{"compound": "KV2TeO8", "space_group": "C2/m", "method": "r2SCAN", "energy above hull [meV/atom]": 53, "cohesive energy [eV/atom]": 4.97, "states at Fermi level [per eV per atom]": 0.20, "unenhanced Sommerfeld coefficient [mJ/(mol K²)]": 5.6, "density [g/cm³]": 3.42, "formation energy with spin-orbit coupling [eV/atom]": -2.034}
{"compound": "La2Au3Ga", "space_group": "Imm2", "method": "r2SCAN", "energy above hull [meV/atom]": 66, "cohesive energy [eV/atom]": 4.32, "states at Fermi level [per eV per atom]": 0.71, "unenhanced Sommerfeld coefficient [mJ/(mol K²)]": 10.02, "density [g/cm³]": 10.44, "formation energy with spin-orbit coupling [eV/atom]": -0.853}
{"compound": "CsZnZrTe3", "space_group": "P2_1/m", "method": "r²SCAN+rVV10", "energy above hull [meV/atom]": 35, "cohesive energy [eV/atom]": 3.64, "states at Fermi level [per eV per atom]": 0.13, "unenhanced Sommerfeld coefficient [mJ/(mol K²)]": 1.86, "density [g/cm³]": 5.40, "formation energy with spin-orbit coupling [eV/atom]": -0.971}
{"compound": "YNi6Zn6", "space_group": "Immm", "method": "r2SCAN", "energy above hull [meV/atom]": 31, "cohesive energy [eV/atom]": 3.43, "states at Fermi level [per eV per atom]": 0.48, "unenhanced Sommerfeld coefficient [mJ/(mol K²)]": 14.7, "density [g/cm³]": 8.11}
{"compound": "Y2MgZrN", "space_group": "P4/mmm", "method": "r2SCAN", "energy above hull [meV/atom]": 70, "cohesive energy [eV/atom]": 4.87, "states at Fermi level [per eV per atom]": 0.61, "unenhanced Sommerfeld coefficient [mJ/(mol K²)]": 7.25, "density [g/cm³]": 4.75}
{"compound": "Y5Cu4Zn", "space_group": "P4/mmm", "method": "r2SCAN", "energy above hull [meV/atom]": 18, "cohesive energy [eV/atom]": 4.02, "states at Fermi level [per eV per atom]": 0.56, "unenhanced Sommerfeld coefficient [mJ/(mol K²)]": 13.2, "density [g/cm³]": 6.01}
{"compound": "Cu6GaSi", "space_group": "Pmm2", "method": "r2SCAN", "energy above hull [meV/atom]": 10, "cohesive energy [eV/atom]": 3.94, "states at Fermi level [per eV per atom]": 0.28, "unenhanced Sommerfeld coefficient [mJ/(mol K²)]": 5.28, "density [g/cm³]": 8.37}
{"compound": "Sr2MgPt4Zn3", "space_group": "P-4m2", "method": "r2SCAN", "energy above hull [meV/atom]": 16, "cohesive energy [eV/atom]": 4.03, "states at Fermi level [per eV per atom]": 0.34, "unenhanced Sommerfeld coefficient [mJ/(mol K²)]": 8.0, "density [g/cm³]": 9.88, "formation energy with spin-orbit coupling [eV/atom]": -0.746}
{"compound": "CaCoSi3", "space_group": "Cmmm", "method": "r2SCAN", "energy above hull [meV/atom]": 96, "cohesive energy [eV/atom]": 4.55, "states at Fermi level [per eV per atom]": 0.50, "unenhanced Sommerfeld coefficient [mJ/(mol K²)]": 5.90, "density [g/cm³]": 3.66}
{"compound": "monoclinic TaS3", "space_group": "P21/m", "method": "r²SCAN+rVV10", "energy above hull [meV/atom]": 0.0, "cohesive energy [eV/atom]": 5.36, "states at Fermi level [per eV per atom]": 0.10, "unenhanced Sommerfeld coefficient [mJ/(mol K²)]": 0.92, "density [g/cm³]": 6.14, "formation energy with spin-orbit coupling [eV/atom]": -0.959, "measured": "density = 6.2 g/cm³ (monoclinic, X-ray diffraction)"}
{"compound": "Sc3Co4Al", "space_group": "Pmmm", "method": "r2SCAN", "energy above hull [meV/atom]": 49, "cohesive energy [eV/atom]": 4.63, "states at Fermi level [per eV per atom]": 0.30, "unenhanced Sommerfeld coefficient [mJ/(mol K²)]": 5.68, "density [g/cm³]": 5.74}
{"compound": "Ta6CoSn2", "space_group": "P-62m", "method": "r2SCAN", "energy above hull [meV/atom]": 104, "cohesive energy [eV/atom]": 6.59, "states at Fermi level [per eV per atom]": 0.48, "unenhanced Sommerfeld coefficient [mJ/(mol K²)]": 10.26, "density [g/cm³]": 14.2, "formation energy with spin-orbit coupling [eV/atom]": -0.051}
{"compound": "GdRu3B2", "space_group": "P6/mmm", "method": "r2SCAN", "energy above hull [meV/atom]": 6, "cohesive energy [eV/atom]": 6.37, "states at Fermi level [per eV per atom]": 0.62, "unenhanced Sommerfeld coefficient [mJ/(mol K²)]": 8.82, "density [g/cm³]": 10.14}
{"compound": "SrIrCuAl5", "space_group": "Imm2", "method": "r2SCAN", "energy above hull [meV/atom]": 15, "cohesive energy [eV/atom]": 4.40, "states at Fermi level [per eV per atom]": 0.27, "unenhanced Sommerfeld coefficient [mJ/(mol K²)]": 5.12, "density [g/cm³]": 5.41, "formation energy with spin-orbit coupling [eV/atom]": -0.544}
{"compound": "MgAg2Zn", "space_group": "I-4m2", "method": "r2SCAN", "energy above hull [meV/atom]": 15, "cohesive energy [eV/atom]": 2.35, "states at Fermi level [per eV per atom]": 0.22, "unenhanced Sommerfeld coefficient [mJ/(mol K²)]": 2.04, "density [g/cm³]": 7.62}
{"compound": "PdPtAgSb", "space_group": "F-43m", "method": "r2SCAN", "energy above hull [meV/atom]": 93, "cohesive energy [eV/atom]": 4.02, "states at Fermi level [per eV per atom]": 0.35, "unenhanced Sommerfeld coefficient [mJ/(mol K²)]": 3.28, "density [g/cm³]": 12.78, "formation energy with spin-orbit coupling [eV/atom]": -0.189}
{"compound": "Pd3Sn2Te2", "space_group": "P2_1/c", "method": "r2SCAN", "energy above hull [meV/atom]": 71, "cohesive energy [eV/atom]": 3.72, "states at Fermi level [per eV per atom]": 0.36, "unenhanced Sommerfeld coefficient [mJ/(mol K²)]": 5.95, "density [g/cm³]": 8.47, "formation energy with spin-orbit coupling [eV/atom]": -0.377}
{"compound": "BaCa2Au4", "space_group": "Immm", "method": "r2SCAN", "energy above hull [meV/atom]": 2, "cohesive energy [eV/atom]": 3.68, "states at Fermi level [per eV per atom]": 0.38, "unenhanced Sommerfeld coefficient [mJ/(mol K²)]": 6.30, "density [g/cm³]": 8.96, "formation energy with spin-orbit coupling [eV/atom]": -0.827}
{"compound": "CuPtO4", "space_group": "P2_1/c", "method": "r2SCAN", "energy above hull [meV/atom]": 80, "cohesive energy [eV/atom]": 3.99, "states at Fermi level [per eV per atom]": 0.30, "unenhanced Sommerfeld coefficient [mJ/(mol K²)]": 4.20, "density [g/cm³]": 8.74, "formation energy with spin-orbit coupling [eV/atom]": -0.514}
{"compound": "SrAgIn6", "space_group": "P4/mmm", "method": "r2SCAN", "energy above hull [meV/atom]": 2, "cohesive energy [eV/atom]": 2.66, "states at Fermi level [per eV per atom]": 0.26, "unenhanced Sommerfeld coefficient [mJ/(mol K²)]": 4.80, "density [g/cm³]": 6.75}
{"compound": "BaSrNiO4", "space_group": "I4mm", "method": "r²SCAN+U", "energy above hull [meV/atom]": 96, "states at Fermi level [per eV per atom]": 0.59, "unenhanced Sommerfeld coefficient [mJ/(mol K²)]": 9.66, "density [g/cm³]": 5.94}
{"compound": "Hf4FePd15", "space_group": "P4/mmm", "method": "r2SCAN", "energy above hull [meV/atom]": 0.0, "cohesive energy [eV/atom]": 5.33, "states at Fermi level [per eV per atom]": 0.09, "unenhanced Sommerfeld coefficient [mJ/(mol K²)]": 4.2, "density [g/cm³]": 12.66, "formation energy with spin-orbit coupling [eV/atom]": -0.744}
{"compound": "Tl9InTe6", "space_group": "I4/m", "method": "r²SCAN+rVV10", "energy above hull [meV/atom]": 6, "cohesive energy [eV/atom]": 2.80, "states at Fermi level [per eV per atom]": 0.016, "unenhanced Sommerfeld coefficient [mJ/(mol K²)]": 0.6, "density [g/cm³]": 8.91, "formation energy with spin-orbit coupling [eV/atom]": -0.313}
{"compound": "La5Al2Sn5", "space_group": "C2/m", "method": "r2SCAN", "energy above hull [meV/atom]": 29, "cohesive energy [eV/atom]": 4.37, "states at Fermi level [per eV per atom]": 0.44, "unenhanced Sommerfeld coefficient [mJ/(mol K²)]": 12.6, "density [g/cm³]": 6.24, "formation energy with spin-orbit coupling [eV/atom]": -0.778}